| formula | space group | method | vibrational entropy (50 K) [J/(mol K)] | vibrational entropy (100 K) [J/(mol K)] | vibrational entropy (200 K) [J/(mol K)] | vibrational entropy (298 K) [J/(mol K)] | vibrational entropy (600 K) [J/(mol K)] | vibrational entropy (1000 K) [J/(mol K)] | experiment |
|---|---|---|---|---|---|---|---|---|---|
| monoclinic MnGa₂AlS₆ | #15 | r²SCAN | 20 | 75 | 184 | 267 | 431 | 556 | - |
| Mg4B6O12Se | I-43m | r²SCAN | 12 | 51 | 156 | 264 | 547 | 807 | - |
| ilmenite-type potassium metaantimonate (KSbO3) | - | r²SCAN | 8.0 | 28.5 | 70.0 | 104.5 | 179.5 | 240.5 | - |
| rhombohedral Mn(H₂PO₂)₂ | #148 | r²SCAN | 28 | 70 | 141 | 194 | 316 | 428 | - |
| Al2Se2S | I41md | r2SCAN+rVV10 | 19.5 | 52.0 | 107.5 | 149.0 | 230.0 | 292.5 | - |
| monoclinic CaLaFeTaO₆ | #7 | r2SCAN+U | 15 | 58 | 148 | 221 | 376 | 499 | - |
| orthorhombic SrAg₂ | #74 | r²SCAN | 27.3 | 65.7 | 113.7 | 142.8 | 194.4 | 232.5 | - |
| β-zinc molybdate (ZnMoO4) | - | r²SCAN | 6.6 | 27.6 | 74.4 | 114.6 | 202.8 | 274.8 | ZnMoO4 (P-1): standard entropy = 133.72 J/(mol K) |
| tetragonal TiW₃ | #123 | r²SCAN | 9.6 | 38.4 | 90.4 | 126.4 | 193.6 | 244.0 | - |
| EuPSe3 | P21/c | r2SCAN+rVV10 | 31.0 | 78.0 | 144.0 | 188.5 | 271.5 | 334.5 | - |
| tetragonal ordered SrSe₀.₈S₀.₂ | #139 | r2SCAN+rVV10 | 9.0 | 29.2 | 58.8 | 77.6 | 112.0 | 137.2 | - |
| monoclinic C₆H₂NF₅ | #9 | r2SCAN+rVV10 | 28 | 67 | 143 | 207 | 361 | 504 | - |
| rhombohedral CsTbS₂ | #166 | r2SCAN+rVV10 | 23.2 | 58.8 | 113.6 | 150.4 | 218.0 | 268.4 | - |
| BaGeB2S6 | P1 | r²SCAN | 23 | 71 | 163 | 237 | 391 | 514 | - |
| holmium aluminate perovskite (HoAlO3) | - | r²SCAN | 4.5 | 18.0 | 50.5 | 82.0 | 154.5 | 214.5 | - |
| CrB-type vanadium monoboride (VB) | - | r²SCAN | 0.2 | 2.2 | 12.0 | 23.0 | 50.4 | 74.0 | standard entropy = 28 J/(mol K) (298 K) |
| rhombohedral IrSF | #160 | r2SCAN+rVV10 | 7.2 | 21.6 | 51.0 | 75.0 | 123.0 | 160.2 | - |
| pyrite-type iridium oxide (IrO2) | - | r²SCAN | 1.5 | 8.4 | 26.7 | 44.7 | 87.0 | 122.7 | IrO2 (tetragonal, P42/mnm): standard entropy = 51 J/(mol K) (298 K) |
| YNi2B2C | I4/mmm | r²SCAN | 5.4 | 25.8 | 73.8 | 115.2 | 203.4 | 275.4 | - |
| Pb6SeS5 | C2/m | r2SCAN+rVV10 | 121 | 260 | 444 | 558 | 764 | 917 | - |
| Ba3ZnB5O10(PO4) | Pmn21 | r²SCAN | 38 | 122 | 276 | 408 | 713 | 984 | - |
| rhombohedral LaBiO₃ | #148 | r²SCAN | 20.0 | 50.5 | 104.5 | 145.0 | 225.5 | 288.0 | - |
| tetragonal silver bismuth tungstate (AgBiW2O8) | #82 | r²SCAN | 44 | 115 | 229 | 314 | 494 | 640 | - |
| trigonal TlRaIO₆ | #149 | r²SCAN | 36.0 | 83.7 | 162.9 | 226.8 | 363.6 | 472.5 | - |
| ZrAl3-type MnPd₃ | - | r²SCAN | 13.2 | 48.4 | 104.8 | 142.0 | 210.4 | 260.8 | - |
| monoclinic GePN₃ | #4 | r²SCAN | 2.0 | 11.0 | 36.5 | 62.0 | 125.0 | 181.5 | - |
| tetragonal Ag₅AuF₈ | #82 | r²SCAN | 101 | 224 | 405 | 529 | 762 | 938 | - |
| cubic ordered Mg₀.₇₅Zn₀.₂₅Te | #215 | r2SCAN+rVV10 | 13.6 | 31.8 | 59.0 | 77.4 | 111.2 | 136.4 | - |
| KSmP4O12 | C2/c | r²SCAN | 31 | 92 | 214 | 317 | 554 | 761 | - |
| tetragonal barium hydride bromide (BaHBr) | #129 | r2SCAN+rVV10 | 17.4 | 43.2 | 75.6 | 97.2 | 141.6 | 177.6 | - |
| monoclinic YBiO₃ | #15 | r²SCAN | 15.5 | 42.0 | 90.0 | 128.0 | 206.5 | 268.5 | - |
| monoclinic NaC₂O₂ | #14 | r²SCAN | 7.0 | 25.5 | 61.0 | 89.0 | 151.0 | 206.5 | - |